With PBEsol, we obtain for K2GaAlO4 (I-4) (remark: without LO-TO splitting) a highest phonon wavenumber at q = 0 (without LO–TO splitting) of 792 cm⁻¹.
With PBEsol, we obtain for La3 Pb1 Ru1 (#221) (remark: without LO-TO splitting) a highest phonon wavenumber at q = 0 (without LO–TO splitting) of 128 cm⁻¹.